DFT results

Task: estimate the phonons alone in PBEsol, at 300 K result for CaZn2Al2 in I4/mmm.
Answer: electron mean free path λ (300 K) 14.7 nm

Task: estimate the phonons alone in PBEsol, at 300 K result for PdPtCd2 in P4/mmm.
Answer: electron mean free path λ (300 K) 38.4 nm

Q: What does phonons alone in PBEsol, at 300 K give for ZrTeSe in P-3m1?
A: The electron mean free path λ (300 K) is 6.0 nm.

Task: estimate the phonons alone in PBEsol, at 300 K result for NiAs-type PtSn in P63/mmc.
Answer: electron mean free path λ (300 K) 14.0 nm

Task: estimate the phonons alone in PBEsol, at 300 K result for ZrBeSi in I41md.
Answer: electron mean free path λ (300 K) 57.0 nm

Q: What does phonons alone in PBEsol, at 300 K give for W2IrN in P-6m2?
A: The electron mean free path λ (300 K) is 5.6 nm.

Task: estimate the phonons alone in PBEsol, at 300 K result for NaSr2Cu2I2 in P-6m2.
Answer: electron mean free path λ (300 K) 10.2 nm

Q: What does phonons alone in PBEsol, at 300 K give for α-Pt2Si?
A: The electron mean free path λ (300 K) is 36.1 nm.

Task: estimate the phonons alone in PBEsol, at 300 K result for CaMg2Ag4 in I4/mmm.
Answer: electron mean free path λ (300 K) 17.4 nm

Task: estimate the phonons alone in PBEsol, at 300 K result for ScGaAl2 in P4/mmm.
Answer: electron mean free path λ (300 K) 16.7 nm

Task: estimate the phonons alone in PBEsol, at 300 K result for Li3NiSi in R3m.
Answer: electron mean free path λ (300 K) 14.9 nm

Q: What does phonons alone in PBEsol, at 300 K give for Ni3InPbS2 in R-3m?
A: The electron mean free path λ (300 K) is 3.1 nm.

Task: estimate the phonons alone in PBEsol, at 300 K result for NiPtAl2 in Fm-3m.
Answer: electron mean free path λ (300 K) 12.8 nm

Task: estimate the phonons alone in r2SCAN, at 300 K result for Zr2SnN in P63/mmc.
Answer: electron mean free path λ (300 K) 6.4 nm

Q: What does phonons alone in PBEsol, at 300 K give for HfMoTc2 in Fm-3m?
A: The electron mean free path λ (300 K) is 21.9 nm.

Q: What does phonons alone in PBEsol, at 300 K give for MnP-type WP in Pnma?
A: The electron mean free path λ (300 K) is 4.9 nm.